Calculated properties

When GeTe2 [I-42d] (at 300 K) is calculated with r2SCAN+rVV10, the phonon thermal conductivity is 1.3 W m⁻¹ K⁻¹, the k$_L$ (no isotope scattering) is 1.3 W m⁻¹ K⁻¹, the phonon thermal conductivity for a grain size of 100 nm is 1.0 W m⁻¹ K⁻¹, the lattice contribution to the thermal diffusivity is 1.1 mm²/s, the C$_V$/V is 1.18 MJ/(m³ K) and the mode-heat-capacity-weighted average anharmonic linewidth as a percentage of frequency is 1.6.